Simulation summary

At the PET-OMat-S (machine-learned potential) level, BiSbSeTe2 in Imm2 shows a cell volume V of 641.1 Å³ and a number of formula units Z of 4.

At the DFT (r2SCAN) level, Zn3Al4Zr3N10 in R3m shows a volume of the conventional unit cell (hexagonal axes, 60 atoms) of 693.6 Å³.